DFT results

HSE06 hybrid DFT run on Co3RuNi4Si4 in No. 8 finished: calculated energy gap = 0.00 eV
r2SCAN+rVV10 and r2SCAN run on Tl2PbHfS4 in No. 15 finished: effective longitudinal optical phonon frequency = 28 meV
r2SCAN meta-GGA run on MoO2 (molybdenum dioxide) in No. 88 finished: mass per unit volume = 6.46 g/cm^3, E_compound − E_competing phases = -53 meV atom⁻¹, cohesive energy E_c = 5.88 eV per atom, density of states at the Fermi level = 0.19 per eV per atom [measured: MoO2 (P21/c): cohesive energy 6.03 eV per atom (heats of formation); MoO2 (distorted rutile, P21/c): density 6.47 g/cm³]
r2SCAN shifted to the HSE06 gap run on Tl2Np2O7 in No. 12 finished: calculated onset–gap separation (E_onset − E_gap) = 0.33 eV, threshold energy for direct absorption of 10 per micrometer = 3.67 eV, α_direct at λ = 589 nm = 0.00 per μm, η_max of an ideal 0.5 μm thick solar cell (direct transitions only) = 3.3 %
r2SCAN+U run on CuZnRuO4 in No. 74 finished: formation energy relative to the convex hull = 43 meV atom⁻¹, mass per unit volume = 6.37 g/cm^3
r2SCAN meta-GGA run on ZnSeO4 in Pmn21 finished: electron density-of-states effective mass = 0.37 m_e, effective density of states in the conduction band at room temperature = 5.6e+18 per cm³, energy separation between the two lowest conduction bands = 2.22 eV, m_h* = 3.6 m_e, hole DOS mass m_dh = 7.0 m_e, effective valence band density of states (300 K) = 4.6e+20 per cm³
r2SCAN shifted to the HSE06 gap run on Ba3CaPa2O9 in No. 164 finished: threshold energy for direct absorption of 1 per micrometer = 5.83 eV, calculated onset–gap separation (E_onset − E_gap) = 0.60 eV, threshold energy for direct absorption of 10 per micrometer = 6.24 eV, α_direct at λ = 589 nm = 0.00 per μm, η_max of an ideal 0.5 μm thick solar cell (direct transitions only) = 0.0 %
r2SCAN meta-GGA run on LaMgGeH in No. 129 finished: avg. Bader vol. (La) = 22.3 Å3, avg. Bader vol. (Mg) = 6.9 Å3, avg. Bader vol. (Ge) = 38.5 Å3, avg. Bader vol. (H) = 8.3 Å3
r2SCAN meta-GGA run on Hf5Ru4In in No. 123 finished: calculated energy gap = 0.00 eV
r2SCAN meta-GGA run on Pd4Cu3Ga2 in No. 164 finished: reflectance at a wavelength of 450 nm = 50 %, reflectance at a wavelength of 550 nm = 59 %, reflectance at a wavelength of 633 nm = 66 %, reflectance at a wavelength of 650 nm = 67 %
r2SCAN meta-GGA run on Sc6As2Te3S in C2/m finished: reflectance at a wavelength of 450 nm = 30 %, reflectance at a wavelength of 550 nm = 31 %, reflectance at a wavelength of 633 nm = 35 %, reflectance at a wavelength of 650 nm = 35 %
r2SCAN meta-GGA run on NpB6 (neptunium hexaboride) in No. 221 finished: unscreened Drude plasma energy = 2.24 eV, lowest plasmon frequency = 18.57 eV, solar absorptivity of the opaque material = 54 %, visible light transmittance of a 10 nm film = 39 %, interband ε_2 averaged over 800–2500 nm = 24
r2SCAN and r2SCAN+rVV10 run on Cs2MgCl4 in No. 62 finished: clamped-ion dielectric permittivity ε(∞) = 2.47, ionic contribution to the dielectric constant = 4.70, real part of the refractive index = 1.57, birefringence = 0.016, reflectivity below the band gap = 0.050, electronic contribution to the polarizability = 18.3 Å³ per formula unit
r2SCAN meta-GGA run on Ca2YPt7P3 in No. 119 finished: DOS at E_F with SOC = 0.32 per eV per atom, SOC-corrected cohesive energy = 5.29 eV per atom
r2SCAN meta-GGA run on Ba(AsF6)F in No. 2 finished: formation energy relative to the convex hull = 0.0 meV atom⁻¹, cohesive energy E_c = 4.24 eV per atom, mass per unit volume = 4.54 g/cm^3
r2SCAN and r2SCAN+rVV10 run on Bi2Se3 (bismuth selenide) in No. 164 finished: highest polar LO phonon frequency = 182 1/cm
r2SCAN meta-GGA run on Cd2Ge2AsP3 in No. 5, +2% [100] uniaxial strain, lateral dimensions fixed (remark: without LO-TO splitting) finished: highest-frequency Γ mode without LO–TO splitting = 359 1/cm
r2SCAN meta-GGA run on RbMgBO3 in No. 198 finished: vibrational free energy at 50 K = 84 meV atom⁻¹, vibrational free energy at 100 K = 82 meV atom⁻¹, vibrational free energy at 200 K = 72 meV atom⁻¹, vibrational free energy at 298 K = 54 meV atom⁻¹, vibrational free energy at 600 K = -33 meV atom⁻¹, vibrational free energy at 1000 K = -200 meV atom⁻¹
r2SCAN+rVV10 run on Ba5CaTe6 in No. 12 finished: electron effective mass at 9° from the a axis = 0.38 m_e, electron effective mass at 9° from the normal to the ab plane = 0.39 m_e, m_e* along b = 0.40 m_e
r2SCAN+U run on MgFeGe2O6 in No. 15, calculated at 600 K finished: 3rd-order/2nd-order force ratio in percent for thermal displacements with classical statistics = 22, four-phonon percentage of the total scattering rate of heat-carrying phonons = 7, off-diagonal contribution to lattice thermal conductivity in percent = 13
DFT (PBEsol) run on NaK2P in No. 225 finished: average volume per atom = 29.0 Å³ per atom
r2SCAN meta-GGA run on L12 Pd3Cu finished: K_0 = 180 GPa
r2SCAN meta-GGA run on MgZnS2 in Cm finished: formation energy relative to the convex hull = 28 meV atom⁻¹, cohesive energy E_c = 3.57 eV per atom, mass per unit volume = 3.03 g/cm^3
r2SCAN meta-GGA run on PrMnRhSi2 in I-4m2 finished: average volume per atom = 17.4 Å³ per atom